## triclinic Ba4 In1 O12 Pu3 (P-1)
r²SCAN+U results
distance to the convex hull: 19 meV per atom
D_calc: 8.08 g/cc

## orthorhombic Mn1 O8 Ru1 Sr4 (Cmmm)
r²SCAN+U shifted to the HSE06 gap results
computed onset energy in excess of the band gap E_g: 0.07 eV
threshold energy for direct absorption of 10 per micrometer: 2.59 eV
absorption coefficient at 589 nm from direct transitions: 0.64 per μm
ideal solar cell efficiency for a 0.5 μm thick absorber with direct absorption only: 22.2 %

## tetragonal Al2 Hf1 Zn1 (I4/mmm)
SevenNet-l3i5 (machine-learned potential) results
E_f: -0.30 eV/atom

## orthorhombic Cs1 Cu1 K1 O4 P1 (P212121)
DFT-r2SCAN results
E_f: -2.02 eV/atom

## tetragonal Eu1 In2 Ni9 (P4/mbm)
DFT-r2SCAN results
compression modulus: 144 GPa

## trigonal Cl6 Na1 Rb1 Tc1 (P-31c)
r²SCAN+rVV10 results
electric field gradient V_zz at Rb: -1.90 ×10²¹ V/m²
(V_xx − V_yy)/V_zz at the Rb site: 0.00
abs(C_Q) for Rb: 6.13 MHz
highest-frequency Rb NQR line: 3.06 MHz
electric field gradient V_zz at Na: 0.38 ×10²¹ V/m²
(V_xx − V_yy)/V_zz at the Na site: 0.01

## rhombohedral Cs2 O12 V1 W3 (R-3m)
r²SCAN+U shifted to the HSE06 gap results
n(0): 2.21
electronic contribution to the dielectric constant: 4.89
n at 589 nm: 2.32
optical birefringence (λ → ∞): 0.139
Δn at 589 nm: 0.170
threshold energy for direct absorption of 1 per micrometer: 2.46 eV

## triclinic Er4 O26 S4 Te4 (P-1)
r²SCAN shifted to the HSE06 gap results
n(0): 1.77
electronic contribution to the dielectric constant: 3.14
n at 589 nm: 1.80
optical birefringence (λ → ∞): 0.090
Δn at 589 nm: 0.102
V_d: 41